| compound | symmetry | case | method | remark | electron effective mass m* [mₑ] |
|---|---|---|---|---|---|
| C20H17ClN2O4 | No. 1 | external pressure of 8 GPa | rVV10 | doubtful | 3.18 |